Simulation summary

C15H14O4S (space group P-1) | r²SCAN+rVV10 | calculated smallest valence-to-conduction band separation at the same k-point: 2.35 eV
Ag2SiAs2 (space group I-42d) | HSE06 | calculated smallest valence-to-conduction band separation at the same k-point: 0.55 eV | bandgap calculated with spin–orbit coupling (SOC): 0.54 eV
Sr3AsP (space group P2_1/c) | HSE06 | calculated smallest valence-to-conduction band separation at the same k-point: 1.15 eV | bandgap calculated with spin–orbit coupling (SOC): 1.14 eV
Hg3Se2S (space group Cmc2_1) | HSE06 | calculated smallest valence-to-conduction band separation at the same k-point: 0.07 eV | bandgap calculated with spin–orbit coupling (SOC): 0.00 eV